First-principles data

SevenNet-l3i5+D3(BJ) (machine-learned potential) gives ScZnInO₄ (R3m, #160) a conventional cell volume (hexagonal axes) of 269.6 Å³ and a number of formula units Z of 3.
DFT-r2SCAN gives Mn(NH₂)₂ (C2/m, #12) a conventional cell volume (28 atoms) of 269.6 Å³.
MACE-MPA-0 (machine-learned potential) gives TiNi₃ (P6₃/mmc, #194) a conventional cell volume of 94.40 Å³ and a number of formula units Z of 2.
DFT (LDA) predicts that Li₂BiF₅ (I4/m, #87) (remark: doubtful: the cell may not be fully relaxed) has a conventional cell volume of 238.9 Å³, a number of atoms in the cell of 16 and a volume per atom of 14.93 Å³.
MS-B86bl predicts that CrO (P4₂/mmc, #131) (remark: not the ground state) has a conventional cell volume of 47.44 Å³ and a number of formula units Z of 2.
DFT-r2SCAN gives In₃Al₅O₁₂ (Ia3̄d, #230) a conventional cell volume (160 atoms) of 1658 Å³.
PBEsol+D3(BJ) predicts that LiZn₂GaSe₄ (I4̄2m, #121) has a conventional cell volume (16 atoms) of 350.9 Å³ and a volume per atom of 21.93 Å³.
r²SCAN+rVV10 gives SrCrSnAs2 (R-3m) a conventional cell volume (hexagonal axes) of 755.7 Å³ and a number of atoms in the cell of 30.
DFT-PBE predicts that BiInGa₂O₆ (P3̄m1, #164) has a conventional cell volume (10 atoms) of 130.9 Å³.
DFT-PBEsol predicts that Mn₆Fe₆Co₂Ni (Cm, #8) has a conventional cell volume (Z = 2) of 302.6 Å³ and a volume per atom of 10.09 Å³.
DFT-r2SCAN predicts that RuIrGaGe2 (P-4c2) has a conventional cell volume (Z = 4) of 307.6 Å³ and a volume per atom of 15.38 Å³.
PBE+D3(BJ) predicts that WSSe (P6̄m2, #187) has a conventional cell volume (Z = 2) of 111.5 Å³.
DFT-PBE gives HfFe (P6̄m2, #187) a conventional cell volume (2 atoms) of 33.50 Å³.
r²SCAN+D4 gives (PI₃)(P₄O₉) (R3m, #160) a conventional cell volume (hexagonal axes, Z = 3) of 1139 Å³.
vdW-DF2 gives ZrTiSe2Te2 (P3m1) a conventional cell volume of 180.7 Å³ and a number of atoms in the cell of 6.
DFT-PBE gives CaAl₂Si₂ (P3̄m1, #164) a conventional cell volume of 106.2 Å³ and a number of atoms in the cell of 5.
DFT-PBEsol gives Ti3SbH (Pm-3m) a conventional cell volume (5 atoms) of 69.25 Å³.
DFT-r2SCAN gives FeCo₂Pt₅Ni₂ (P2/m, #10) a conventional cell volume (10 atoms) of 133.8 Å³.
DFT (LDA) predicts that MoZnInF₆ (P312, #149) has a conventional cell volume of 140.7 Å³ and a number of atoms in the cell of 9.
DFT-PBEsol predicts that RuPd₃Ir₂Si₃ (Cm, #8) has a conventional cell volume (36 atoms) of 499.4 Å³.
DFT-r2SCAN gives Cs₂AgAuCl₂F₄ (Fmmm, #69) a conventional cell volume (Z = 4) of 919.3 Å³.
DFT-r2SCAN predicts that HfZrNb2O8 (C222) has a conventional cell volume (24 atoms) of 328.5 Å³.
DFT-PBE predicts that GaAl₂BAs₄ (Pm, #6) has a conventional cell volume of 168.0 Å³ and a number of formula units Z of 1.
r²SCAN+rVV10 predicts that Th₄AuAs₃ (Cmcm, #63) has a conventional cell volume of 858.6 Å³ and a number of atoms in the cell of 32.